When CuScZrSe4 (space group Imma) (at 300 K) is calculated with r2SCAN meta-GGA, the lattice thermal conductivity (a) is 4.1 W/(m K), the lattice thermal conductivity (b) is 3.8 W/(m K) and the lattice thermal conductivity (c) is 3.6 W/(m K).
When MnAl2Se3S (space group P1) (at 600 K) is calculated with r2SCAN meta-GGA, the lattice thermal conductivity is 3.5 W/(m K), the isotopically pure lattice thermal conductivity is 3.5 W/(m K), the lattice thermal conductivity in 100 nm grains is 2.2 W/(m K), the lattice thermal diffusivity is 2.1 mm²/s, the isochoric heat capacity is 1.66 MJ/(m³ K) and the heat capacity weighted anharmonic linewidth percent of frequency is 2.4.
When LiYSiO₄ (space group No. 14) (at 600 kelvin) is calculated with r2SCAN meta-GGA, the lattice thermal conductivity is 3.5 W/(m K), the isotopically pure lattice thermal conductivity is 3.5 W/(m K), the lattice thermal conductivity in 100 nm grains is 2.9 W/(m K), the lattice thermal diffusivity is 1.1 mm²/s, the isochoric heat capacity is 3.12 MJ/(m³ K) and the heat capacity weighted anharmonic linewidth percent of frequency is 4.2.
When TmPS (space group No. 62) (at 300 kelvin) is calculated with r2SCAN meta-GGA, the lattice thermal conductivity is 6.4 W/(m K), the isotopically pure lattice thermal conductivity is 6.4 W/(m K), the lattice thermal conductivity in 100 nm grains is 4.5 W/(m K), the lattice thermal diffusivity is 3.2 mm²/s, the isochoric heat capacity is 1.96 MJ/(m³ K) and the heat capacity weighted anharmonic linewidth percent of frequency is 0.94.
When Ba₃AlS₄Br (space group No. 62) (at 600 kelvin) is calculated with r2SCAN+rVV10, the lattice thermal conductivity is 0.54 W/(m K), the isotopically pure lattice thermal conductivity is 0.54 W/(m K), the lattice thermal conductivity in 100 nm grains is 0.49 W/(m K), the lattice thermal diffusivity is 0.37 mm²/s, the isochoric heat capacity is 1.45 MJ/(m³ K) and the heat capacity weighted anharmonic linewidth percent of frequency is 8.0.
We ran r2SCAN meta-GGA on NASICON-type MgTi₄(PO₄)₆ (at 300 kelvin) and found that its lattice thermal conductivity (a) is 3.3 W/(m K), its lattice thermal conductivity (b) is 3.3 W/(m K) and its lattice thermal conductivity (c) is 2.5 W/(m K).
We ran r2SCAN meta-GGA on KP₄N₇ (space group No. 62) (at 300 kelvin) and found that its lattice thermal conductivity (a) is 9.4 W/(m K), its lattice thermal conductivity (b) is 8.9 W/(m K) and its lattice thermal conductivity (c) is 12 W/(m K).
When Ti(SeO₃)₂ (space group No. 14) (at 300 kelvin) is calculated with r2SCAN meta-GGA, the lattice thermal conductivity is 1.5 W/(m K), the isotopically pure lattice thermal conductivity is 1.5 W/(m K), the lattice thermal conductivity in 100 nm grains is 1.4 W/(m K), the lattice thermal diffusivity is 0.66 mm²/s, the isochoric heat capacity is 2.20 MJ/(m³ K) and the heat capacity weighted anharmonic linewidth percent of frequency is 5.3.
We ran r2SCAN meta-GGA on the barium zirconium oxide Ba₂Zr₃O₈ (space group No. 12) (at 300 kelvin) and found that its lattice thermal conductivity is 4.7 W/(m K), its isotopically pure lattice thermal conductivity is 4.7 W/(m K), its lattice thermal conductivity in 100 nm grains is 3.1 W/(m K), its lattice thermal diffusivity is 2.4 mm²/s, its isochoric heat capacity is 2.00 MJ/(m³ K) and its heat capacity weighted anharmonic linewidth percent of frequency is 2.6.
When SnGe₂As₃ (space group No. 12) (at 300 kelvin) is calculated with r2SCAN+rVV10, the lattice thermal conductivity (a) is 4.1 W/(m K), the lattice thermal conductivity (b) is 21 W/(m K) and the lattice thermal conductivity (c) is 5.6 W/(m K).
We ran r2SCAN meta-GGA on the hafnium titanium palladium antimonide HfTi₂Pd₄Sb₄ (space group No. 121) (at 600 kelvin) and found that its lattice thermal conductivity is 4.0 W/(m K), its isotopically pure lattice thermal conductivity is 4.0 W/(m K), its lattice thermal conductivity in 100 nm grains is 2.5 W/(m K), its lattice thermal diffusivity is 2.1 mm²/s, its isochoric heat capacity is 1.89 MJ/(m³ K) and its heat capacity weighted anharmonic linewidth percent of frequency is 1.3.
We ran r2SCAN+U on the nickel palladium oxide Ni₃PdO₆ (space group No. 146) (at 600 kelvin) and found that its lattice thermal conductivity is 8.8 W/(m K), its isotopically pure lattice thermal conductivity is 8.9 W/(m K), its lattice thermal conductivity in 100 nm grains is 6.1 W/(m K), its lattice thermal diffusivity is 2.2 mm²/s, its isochoric heat capacity is 3.93 MJ/(m³ K) and its heat capacity weighted anharmonic linewidth percent of frequency is 2.0.
When the barium aluminum sulfide BaAl₂S₄ (space group No. 97) (at 300 kelvin) is calculated with r2SCAN+rVV10, the lattice thermal conductivity (a) is 2.5 W/(m K), the lattice thermal conductivity (b) is 2.5 W/(m K) and the lattice thermal conductivity (c) is 9.9 W/(m K).
When Ca₂VO₄Cl (space group No. 57) (at 300 kelvin) is calculated with r2SCAN meta-GGA, the lattice thermal conductivity (a) is 1.6 W/(m K), the lattice thermal conductivity (b) is 2.8 W/(m K) and the lattice thermal conductivity (c) is 1.8 W/(m K).
We ran r2SCAN meta-GGA on CaNbSi₂O₇ (space group No. 5) (at 300 kelvin) and found that its lattice thermal conductivity is 4.0 W/(m K), its isotopically pure lattice thermal conductivity is 4.0 W/(m K), its lattice thermal conductivity in 100 nm grains is 3.2 W/(m K), its lattice thermal diffusivity is 1.7 mm²/s, its isochoric heat capacity is 2.31 MJ/(m³ K) and its heat capacity weighted anharmonic linewidth percent of frequency is 2.5.
When the praseodymium gallium oxide PrGaO₃ (space group No. 62) (at 600 kelvin) is calculated with r2SCAN meta-GGA, the lattice thermal conductivity is 3.1 W/(m K), the isotopically pure lattice thermal conductivity is 3.1 W/(m K), the lattice thermal conductivity in 100 nm grains is 2.5 W/(m K), the lattice thermal diffusivity is 0.93 mm²/s, the isochoric heat capacity is 3.33 MJ/(m³ K) and the heat capacity weighted anharmonic linewidth percent of frequency is 6.0.